Calculated properties

Compound & Symmetry & Functional & Remark & Result \\
\hline
Y-124 (Y-124) & - & r2SCANh & - & net moment per formula unit 0.33 μB \\
KAlS$_{2}$ & I$\bar{4}$2d & r2SCAN meta-GGA & - & total spin moment 0.00 μB per formula unit \\
SrSn$_{3}$O$_{4}$ & P$\bar{6}$2c & r2SCAN meta-GGA & - & magnetic moment 0.00 μB per formula unit \\
barium trisulfide & P$\bar{4}$2$_{1}$m & r2SCAN+rVV10 & - & net moment 0.00 μB per formula unit \\
Mn3Si & R-3m & DFT (PBEsol) & another spin order may be lower & magnetic moment per formula unit 4.77 μB \\
V$_{64}$NiAl$_{31}$C$_{32}$ & P$\bar{6}$m2 & r2SCAN meta-GGA & - & total spin moment 0.00 μB/formula unit \\
actinium dihydride & Fm$\bar{3}$m & r2SCAN meta-GGA & - & magnetic moment 0.00 μB/formula unit \\
antiperovskite Ni$_{3}$ZnC & - & r2SCAN meta-GGA & - & net magnetic moment per formula unit 0.00 μB \\
V3Al & I4/m & r2SCAN meta-GGA & - & magnetic moment 0.00 μB/formula unit \\
BaCu$_{10}$P$_{4}$ & C2/m & r2SCAN meta-GGA & - & total magnetic moment per formula unit 0.00 μB \\
CoGa$_{2}$Se$_{3}$ & P2$_{1}$/m & r2SCAN+rVV10 & - & net moment 0.00 μB per formula unit \\
olivine-type Mn$_{2}$SiS$_{4}$ & Pnma & r2SCAN meta-GGA & - & total magnetic moment 0.00 μB per formula unit \\
Cu$_{4}$VNi$_{3}$O$_{8}$ & R$\bar{3}$m & PBE+U & another spin order may be lower & magnetic moment 5.01 μB per formula unit \\
Li2CrN2 & P-3m1 & r2SCAN meta-GGA & - & total magnetic moment per formula unit 2.0 μB \\
SrVF$_{6}$ & P$\bar{1}$ & r2SCAN+U & - & magnetic moment per formula unit 1.00 μB \\
Rb2Zn3SiP4 & C222 & r2SCAN+rVV10 & - & magnetic moment 0.00 μB/formula unit \\
V$_{2}$RuB$_{2}$ & P4/mnc & DFT (PBE) & - & magnetic moment per formula unit 0.00 μB \\
Zr-umbite (K$_{2}$ZrSi$_{3}$O$_{9}$·H$_{2}$O) & - & r2SCAN meta-GGA & - & total magnetic moment per formula unit 0.00 μB \\
calcium orthotellurate & P2$_{1}$/c & r2SCAN meta-GGA & - & total spin moment 0.00 μB/formula unit \\
TbTl$_{8}$ & I4/mmm & r2SCAN meta-GGA & 4f moments left out & net moment 0.00 μB/formula unit \\
TaCoPd$_{6}$ & P$\bar{6}$m2 & DFT (PBEsol) & another spin order may be lower & magnetic moment 2.45 μB/formula unit \\
spinel mercury chromium sulfide & - & DFT-LDA & - & net magnetic moment 5.93 μB per formula unit \\
Pd2ZnH2 & I4/mmm & r2SCAN meta-GGA & - & total spin moment per formula unit 0.00 μB \\
CaMgCo$_{2}$Ni$_{2}$ & Imm2 & r2SCAN meta-GGA & - & total magnetic moment per formula unit 3.9 μB \\